Task: estimate the r2SCAN result for MoIrSi [F4̄3m].
Answer: unit cell volume 198.2 Å³ and number of formula units Z 4

Task: estimate the LDA result for ZrTiO4 [P21].
Answer: unit cell volume 123.4 Å³, number of atoms in the cell 12 and volume per atom 10.28 Å³

Task: estimate the PBE result for Co₂₁Pd₆Au [P4/mmm].
Answer: unit cell volume (Z = 1) 343.0 Å³

Task: estimate the r2SCAN+SOC result for ceria (CeO₂).
Answer: unit cell volume 160.7 Å³ and number of formula units Z 4